formula & symmetry & case & method & remark & result \\
\hline
CdS$_{2}$ & #113 & - & r2SCAN+rVV10 & - & density 4.54 g/cm³; energy above competing phases 113 meV/atom; cohesive energy 2.91 eV/atom \\
HfRuGa & #189 & - & r2SCAN & - & resistivity times mean free path along worst axis 16.5 ×10⁻¹⁶ Ω m² \\
amorphous MgAl2O4 & - & C on O's site & HSE06 & this method missed its lab check; a learned potential made the glass & standard deviation over sites of the vertical level above valence band (charge +2 to +1) 0.33 eV; standard deviation over sites of the vertical level above valence band (charge +1 to +2) 0.44 eV; standard deviation over sites of the vertical level above valence band (charge +1 to 0) 0.50 eV; standard deviation over sites of the vertical level above valence band (charge 0 to +1) 0.47 eV; standard deviation over sites of the vertical level above valence band (charge -1 to 0) 0.48 eV; standard deviation over sites of the vertical level above valence band (charge -2 to -1) 0.16 eV \\
Zr$_{2}$Ir$_{3}$Si & #166 & - & r2SCAN & - & volume 16.2 Å³ per atom \\
Y$_{2}$ScInS$_{6}$ & #146 & N dopant on a S site (NS), Wyckoff position 9b at (0.04, 0.68, 0.27), most favourable chemical potential limit for the defect & r2SCAN with HSE06 band edges & further charges may be stable & formation energy with Fermi level at valence band top (charge +3) 0.50 eV; formation energy with Fermi level at valence band top (charge +1) 1.65 eV; formation energy with Fermi level at valence band top (charge -1) 3.69 eV \\
amorphous Ge16Se54S30 & - & - & r2SCAN+rVV10 & a learned potential made the glass; this method failed its lab check; its conductivities tend to be low & Allen-Feldman thermal conductivity (100 K) 0.109 W/(m K); Allen-Feldman thermal conductivity (150 K) 0.115 W/(m K); Allen-Feldman thermal conductivity (200 K) 0.117 W/(m K); Allen-Feldman thermal conductivity (250 K) 0.119 W/(m K); Allen-Feldman thermal conductivity (400 K) 0.120 W/(m K); Allen-Feldman thermal conductivity (500 K) 0.121 W/(m K) \\
SrRh2Sn2 & I4/mmm & (101) surface, 4.1 Å film & PET-OMat-S (machine-learned potential) & - & surface energy 0.91 J/m² \\
Ti$_{0.71}$Nb$_{0.09}$Te$_{0.2}$O$_{2.045}$ glass & - & - & r2SCAN+rVV10 & a learned potential made the glass; this method failed its lab check; its conductivities tend to be low & Allen-Feldman thermal conductivity at 300 K 0.906 W/(m K); thermal diffusivity at 300 K 0.384 mm²/s \\
LaZn$_{9}$In$_{2}$ & #166 & - & r2SCAN & - & quadrupole coupling size (In) 122 MHz; highest NQR line (In) 20.4 MHz \\
LiBaYCl6 & P-31c & - & r2SCAN+rVV10 & - & quadrupole coupling size (Ba) 9.71 MHz; highest NQR line (Ba) 4.85 MHz; field gradient Vzz (Y) 0.25 ×10²¹ V/m²; field gradient's asymmetry (Y) 0.00; field gradient Vzz (Cl) 3.20 ×10²¹ V/m²; field gradient's asymmetry (Cl) 0.87 \\
C$_{12}$H$_{10}$Br$_{2}$CdN$_{4}$S$_{2}$ & #15 & - & r2SCAN+rVV10 & - & electron density of states mass 16 m_e; effective density of conduction states at 300 K 1.6e+21 per cm³; distance to the next conduction band 0.00 eV; hole mass 3.2 m_e; hole density of states mass 4.1 m_e; effective density of valence states at 300 K 2.1e+20 per cm³ \\
SiB & P63/mmc & - & r2SCAN & - & formation energy 0.74 eV per atom \\